DFT results

interface between Ta<sub>2</sub>Si and Si(111), with Ti segregated at the interface / r2SCAN with HSE06 band edges (remark: this method failed its lab check) / Φ<sub>Bn</sub>: 0.50 eV / Φ<sub>Bp</sub>: 0.62 eV